DFT results

When trigonal CaCoOsO6 (P312, #149) is calculated with r²SCAN+U, the zz component of the Ca electric-field-gradient tensor in its principal axis system is -0.36 ×10²¹ V/m², the asymmetry parameter of the electric field gradient at Ca is 0.03, the Ca quadrupolar coupling magnitude is 0.354 MHz, the position of the highest-frequency peak in the calcium NQR spectrum is 0.076 MHz and the zz component of the Co electric-field-gradient tensor in its principal axis system is 1.14 ×10²¹ V/m².
We ran r2SCAN on trigonal CdSb2O6 (P-31m, #162) and found that its zz component of the Cd electric-field-gradient tensor in its principal axis system is -0.77 ×10²¹ V/m², its asymmetry parameter of the electric field gradient at Cd is 0.00, its zz component of the Sb electric-field-gradient tensor in its principal axis system is 5.61 ×10²¹ V/m², its asymmetry parameter of the electric field gradient at Sb is 0.00, its Sb quadrupolar coupling magnitude is 73.6 MHz and its position of the highest-frequency peak in the antimony NQR spectrum is 22.1 MHz.
We ran r²SCAN+rVV10 on monoclinic In2Hf3Se6 (C2/m, #12) and found that its zz component of the In electric-field-gradient tensor in its principal axis system is -2.86 ×10²¹ V/m², its asymmetry parameter of the electric field gradient at In is 0.07, its In quadrupolar coupling magnitude is 53.5 MHz and its position of the highest-frequency peak in the indium NQR spectrum is 8.91 MHz.
When monoclinic YSc2HfAs4 (P2/m, #10) is calculated with r2SCAN, the zz component of the Y electric-field-gradient tensor in its principal axis system is 0.59 ×10²¹ V/m², the asymmetry parameter of the electric field gradient at Y is 0.01, the zz component of the Hf electric-field-gradient tensor in its principal axis system is -2.64 ×10²¹ V/m², the asymmetry parameter of the electric field gradient at Hf is 0.89, the Hf quadrupolar coupling magnitude is 215 MHz and the position of the highest-frequency peak in the hafnium NQR spectrum is 42.2 MHz.
When HfTaCu (P4/nmm) is calculated with r2SCAN, the zz component of the Hf electric-field-gradient tensor in its principal axis system is 3.66 ×10²¹ V/m², the asymmetry parameter of the electric field gradient at Hf is 0.00, the Hf quadrupolar coupling magnitude is 298 MHz, the position of the highest-frequency peak in the hafnium NQR spectrum is 63.9 MHz, the zz component of the Ta electric-field-gradient tensor in its principal axis system is 16.3 ×10²¹ V/m² and the asymmetry parameter of the electric field gradient at Ta is 0.00.
When monoclinic Ni2Pt3Cu4 (C2/m, #12) is calculated with r2SCAN, the zz component of the Ni electric-field-gradient tensor in its principal axis system is -1.97 ×10²¹ V/m², the Ni quadrupolar coupling magnitude is 7.72 MHz and the position of the highest-frequency peak in the nickel NQR spectrum is 3.87 MHz.
When cubic Mg3Co3Si8 (F-43m, #216) is calculated with r2SCAN, the zz component of the Co electric-field-gradient tensor in its principal axis system is 2.38 ×10²¹ V/m², the asymmetry parameter of the electric field gradient at Co is 0.02, the Co quadrupolar coupling magnitude is 24.2 MHz and the position of the highest-frequency peak in the cobalt NQR spectrum is 5.19 MHz.
We ran r2SCAN on Ca2Ga3Al2 (C2/m) and found that its zz component of the Ca electric-field-gradient tensor in its principal axis system is 0.59 ×10²¹ V/m², its asymmetry parameter of the electric field gradient at Ca is 0.17, its Ca quadrupolar coupling magnitude is 0.577 MHz, its position of the highest-frequency peak in the calcium NQR spectrum is 0.123 MHz, its zz component of the Al electric-field-gradient tensor in its principal axis system is -2.13 ×10²¹ V/m² and its asymmetry parameter of the electric field gradient at Al is 0.50.